{"compound": "PrAgAl₃", "space_group": "I4mm, no. 107", "method": "TM", "remark": "doubtful: the cell isn't fully relaxed; other calculations of this phase find no net moment", "total magnetic moment per formula unit [μB]": 2.35}
{"compound": "Hf3Cr2GaN", "space_group": "Fd-3m", "method": "r2SCAN", "total magnetic moment per formula unit [μB]": 0.00}
{"compound": "RuCoNi", "space_group": "Cm, no. 8", "method": "PBEsol", "remark": "doubtful; another spin order may be lower", "total magnetic moment per formula unit [μB]": 1.74}
{"compound": "BaSrGaTaO₆", "space_group": "F4̄3m, no. 216", "method": "r2SCAN", "total magnetic moment per formula unit [μB]": 0.00}